DFT (r2SCAN) predicts that MgZn₂O₃ (space group Cc) has a 50 K vibrational entropy of 7.8 J/(mol K), a 100 K vibrational entropy of 29.4 J/(mol K), a 200 K vibrational entropy of 75.6 J/(mol K), a 298 K vibrational entropy of 117.6 J/(mol K), a 600 K vibrational entropy of 207.6 J/(mol K) and a 1000 K vibrational entropy of 280.8 J/(mol K).
r2SCAN+rVV10 gives Ba₂ZrTe₂S₂ (space group I4/mmm) a 50 K vibrational entropy of 50.4 J/(mol K), a 100 K vibrational entropy of 125.3 J/(mol K), a 200 K vibrational entropy of 226.8 J/(mol K), a 298 K vibrational entropy of 292.6 J/(mol K), a 600 K vibrational entropy of 411.6 J/(mol K) and a 1000 K vibrational entropy of 499.8 J/(mol K).
DFT (r2SCAN) gives RbTlMgF₄ (space group I4mm) a 50 K vibrational entropy of 33.6 J/(mol K), a 100 K vibrational entropy of 84.0 J/(mol K), a 200 K vibrational entropy of 167.3 J/(mol K), a 298 K vibrational entropy of 226.8 J/(mol K), a 600 K vibrational entropy of 342.3 J/(mol K) and a 1000 K vibrational entropy of 429.8 J/(mol K).
r2SCAN+U gives SnVO4 (space group Cmmm) a 50 K vibrational entropy of 3.6 J/(mol K), a 100 K vibrational entropy of 18.6 J/(mol K), a 200 K vibrational entropy of 59.4 J/(mol K), a 298 K vibrational entropy of 98.4 J/(mol K), a 600 K vibrational entropy of 186.0 J/(mol K) and a 1000 K vibrational entropy of 258.0 J/(mol K).
DFT (r2SCAN) gives Cu₂CdGeSe₂S₂ (space group Fmm2) a 50 K vibrational entropy of 41.6 J/(mol K), a 100 K vibrational entropy of 107.2 J/(mol K), a 200 K vibrational entropy of 212.0 J/(mol K), a 298 K vibrational entropy of 284.0 J/(mol K), a 600 K vibrational entropy of 417.6 J/(mol K) and a 1000 K vibrational entropy of 518.4 J/(mol K).
DFT (r2SCAN) predicts that K₂SiO₂(NH₂)₂ (space group P2₁/c) has a 50 K vibrational entropy of 18 J/(mol K), a 100 K vibrational entropy of 58 J/(mol K), a 200 K vibrational entropy of 129 J/(mol K), a 298 K vibrational entropy of 185 J/(mol K), a 600 K vibrational entropy of 311 J/(mol K) and a 1000 K vibrational entropy of 424 J/(mol K).
DFT (r2SCAN) gives Sr₂H₃I (space group P-3m1) a 50 K vibrational entropy of 24.6 J/(mol K), a 100 K vibrational entropy of 63.0 J/(mol K), a 200 K vibrational entropy of 113.4 J/(mol K), a 298 K vibrational entropy of 150.0 J/(mol K), a 600 K vibrational entropy of 231.6 J/(mol K) and a 1000 K vibrational entropy of 301.2 J/(mol K).
DFT (r2SCAN) predicts that AgScW₂O₈ (space group C2/c) has a 50 K vibrational entropy of 22 J/(mol K), a 100 K vibrational entropy of 71 J/(mol K), a 200 K vibrational entropy of 168 J/(mol K), a 298 K vibrational entropy of 250 J/(mol K), a 600 K vibrational entropy of 426 J/(mol K) and a 1000 K vibrational entropy of 571 J/(mol K).